First-principles data

## Ag2Ir3Te9 [Cmcm]
r2SCAN meta-GGA results
volume of the unit cell (56 atoms): 1453 Å³

## orthorhombic BaZn₂As₂
vdW-DF2 results
volume of the unit cell (Z = 4): 528.6 Å³
volume per atom: 26.43 Å³

## monoclinic zirconium oxide Zr₅O₂ [C2/c]
r2SCAN meta-GGA results
volume of the unit cell: 478.8 Å³
number of atoms in the cell: 28
volume per atom: 17.10 Å³

## rhombohedral KAgN₂S₆ [R3m]
r2SCAN+SOC results
volume of the unit cell (hexagonal axes, 30 atoms): 669.5 Å³

## tetragonal niobium boride Nb₂B [I4/mcm]
r2SCAN meta-GGA results
volume of the unit cell: 164.9 Å³
number of atoms in the cell: 12

## monoclinic Y₃SiTe₂ [C2/m]
r2SCAN meta-GGA results
volume of the unit cell: 675.4 Å³
number of atoms in the cell: 24

## MgWO4 [Pbcn]
r2SCAN meta-GGA results
volume of the unit cell: 270.5 Å³
number of formula units Z: 4
volume per atom: 11.27 Å³

## ilmenite-type zinc tin trioxide
MACE-MPA-0 (machine-learned potential) results
volume of the unit cell (hexagonal axes, Z = 6): 356.7 Å³

## monoclinic K₂Cr₃SbO₈ [P2₁/c]
r2SCAN+U results
volume of the unit cell: 394.8 Å³
number of atoms in the cell: 28

## ScSbS2 [C2/c]
r2SCAN meta-GGA results
volume of the unit cell (16 atoms): 381.2 Å³

## SnGe [Fmmm]
MS2 results
volume of the unit cell: 361.0 Å³
number of formula units Z: 8

## orthorhombic ordered Sc₀.₆₂₅Al₀.₃₇₅N [Immm]
GGA-PBEsol results
volume of the unit cell: 327.0 Å³
number of atoms in the cell: 32

## monoclinic Ge₂Si [C2/c]
PET-MAD-S 1.6 (machine-learned potential) results
volume of the unit cell: 525.2 Å³
number of atoms in the cell: 24

## CrGa4 [Im-3m]
GGA-PBE results
volume of the unit cell: 182.2 Å³
number of atoms in the cell: 10
volume per atom: 18.22 Å³

## monoclinic calcium lanthanum platinum germanide CaLa₂PtGe₂ [C2/m]
r2SCAN meta-GGA results
volume of the unit cell: 626.9 Å³
number of formula units Z: 4

## Sc3Mg3Ag2 [Pmmm]
r2SCAN meta-GGA results
volume of the unit cell (Z = 1): 166.6 Å³

## monoclinic intermetallic AuAgIn₃ [C2]
MACE-MPA-0 (machine-learned potential) results
volume of the unit cell: 484.0 Å³
number of atoms in the cell: 20

## SnB4O7 [Pmn21]
r2SCAN+rVV10 results
volume of the unit cell: 202.8 Å³
number of atoms in the cell: 24
volume per atom: 8.450 Å³

## orthorhombic Zr₃HfCN₃ [Amm2]
r2SCAN meta-GGA results
volume of the unit cell (Z = 2): 195.1 Å³

## ScPdP [P-62m]
r2SCAN+rVV10 results
volume of the unit cell (9 atoms): 141.3 Å³

## cubic intermetallic CaHgNi₄ [F-43m]
GGA-PBEsol results
volume of the unit cell (24 atoms): 332.4 Å³

## monoclinic cesium barium cadmium selenide Cs₂BaCd₂Se₄ [C2/m]
GGA-PBEsol results
volume of the unit cell (18 atoms): 613.5 Å³

## tetragonal LiBaAgSnS₄ [I-4]
r2SCAN+rVV10 results
volume of the unit cell: 384.3 Å³
number of atoms in the cell: 16

## cubic sodium lithium chloride Na₃LiCl₄ [P-43m]
r2SCAN meta-GGA results
volume of the unit cell: 213.2 Å³
number of formula units Z: 1